First-principles data

crystal; symmetry; system; functional; remark; result
orthorhombic aluminium orthophosphate; Cmmm, orthorhombic; -; DD-r2SCANH; -; E_g^dir − E_g (DD-r2SCANH) 0.00 eV
orthorhombic Mo2C(010) grown on TiO2(110) (P42/mnm), fit 2; -; -; r2SCAN+rVV10; this method failed a lab check: work of separation; work of separation (WoS) 2.05 J/m²
FeRuRh4; Pmmm; -; DFT (r2SCAN); -; resistivity–mean free path product along the worst axis 12.8 ×10⁻¹⁶ Ω m²
hexagonal Rh2Se3O9; P63/m, hexagonal; evaluated at temperature T = 300 K; DFT (r2SCAN); -; "κ-weighted median phonon group velocity for transport along the most conductive direction 2.5 km/s; κ-weighted median phonon lifetime for transport along the most conductive direction 31 ps"
monolayer PtS2/Nb2CS2; -; -; r2SCAN+rVV10 with HSE06 band edges; this method failed a lab check: a barrier's change between two contacts, against spectra; "E_c − E_F at the interface 1.482 eV; E_F − E_v at the interface 1.169 eV"
orthorhombic Ga3In2P5; Imm2, orthorhombic; biaxial ε_∥ = -0.8%, (100) plane; hybrid DFT (HSE06); -; "largest Ga–ligand distance in the first coordination shell 2.405 Å; ε_⊥ (normal to the (100) plane) 0.485 %"
hexagonal Cu3Y7; P63mc, hexagonal; -; DFT (r2SCAN); -; "elastic stiffness constant C11 86.5 GPa; elastic stiffness constant C12 38.9 GPa; elastic stiffness constant C13 35.9 GPa; elastic stiffness constant C33 81.9 GPa; elastic stiffness constant C44 13.0 GPa"
tetragonal Bi2IrCa; P4/nmm, tetragonal; -; r2SCAN+rVV10; -; electronic density of states N(E_F) with SO coupling 0.45 per eV per atom